Computed values

| formula | symmetry | system | functional | remark | result |
|---|---|---|---|---|---|
| BaSrPdIn | R3m | - | r²SCAN+rVV10 | - | EFG V_zz (Ba) -1.00 ×10²¹ V/m²; asymmetry parameter η of the Ba EFG tensor 0.00; Ba quadrupolar coupling constant C_Q (absolute value) 5.72 MHz; highest ν_NQR(Ba) 2.86 MHz; EFG V_zz (Sr) 2.03 ×10²¹ V/m²; asymmetry parameter η of the Sr EFG tensor 0.00 |
| SnO(SO4) | C2/c | - | r2SCAN meta-GGA | - | E above hull 24 meV per atom; cohesive energy E_c 4.43 eV atom⁻¹; ρ_calc 4.15 g/cc; SOC-corrected formation energy -1.512 eV atom⁻¹ |
| germanium(IV) sulfide | P3121 | (0001) plane strained biaxially by +0.75% | CHGNet 0.3.0 (machine-learned potential) | - | softest optical mode frequency at q = 0 (negative if unstable) 54.68 1/cm |
| ZnRuTaO6 | P42nm | - | r2SCAN meta-GGA | - | E above hull 33 meV per atom; cohesive energy E_c 5.60 eV atom⁻¹; ρ_calc 7.38 g/cc; SOC-corrected formation energy -1.960 eV atom⁻¹ |
| La2AuGaTe5 | Cmc21 | - | HSE06 hybrid DFT | - | theoretical bandgap energy 0.45 eV |
| Pt4GaSn | P4/mmm | - | r2SCAN meta-GGA | - | small-sphere absorption in water over the 400–700 nm range 21 μm²/μm³; small-sphere absorption in water over the 700–1350 nm range 5.2 μm²/μm³ |
| Pb4Sn2S2TeSe3 | C2 | - | r2SCAN meta-GGA | doubtful | harmonic average of the effective mass of holes over crystal directions 0.113 m_0 |
| Hg3GeO2F6 | P-3m1 | - | HSE06+D3 | - | volume 16.4 A^3/atom |
| Pt2AlGe | Pmc21 | - | HSE06 hybrid DFT | - | volume 15.8 A^3/atom |
| YRuO3 | Pnma | - | r2SCAN meta-GGA | - | shear modulus 78.1 GPa; Young modulus 208 GPa; Poisson's ratio σ 0.33; ρ_calc 6.91 g/cc; bulk modulus (K) 198 GPa; universal anisotropy factor A_U 0.56 |
| BaAu2GeSe2S2 | C2 | - | r²SCAN+rVV10 | without LO-TO splitting | maximum zone-center phonon frequency (no LO-TO splitting) 368 1/cm |
| AlCrUO6 | P-31c | - | r²SCAN+U | - | Cr quadrupolar coupling constant C_Q (absolute value) 2.44 MHz; highest ν_NQR(Cr) 1.22 MHz; EFG V_zz (O) -4.65 ×10²¹ V/m²; asymmetry parameter η of the O EFG tensor 0.71; O quadrupolar coupling constant C_Q (absolute value) 2.88 MHz; highest ν_NQR(O) 0.798 MHz |